Simulation summary

[GFN1-xTB (tight binding)] CGe8Si3 in P3m1, #156: volume of the conventional unit cell (12 atoms) = 258.1 Å³
[r2SCAN] ZrCrAgSe4 in Imma, #74: conventional cell volume = 665.6 Å³, number of atoms in the cell = 28
[r2SCAN] VTaLaSrO6 in Pc, #7: cell volume V (20 atoms) = 255.4 Å³
[r2SCAN] NiIrPt in P4/nmm: volume of the unit cell = 80.70 Å³, number of atoms in the cell = 6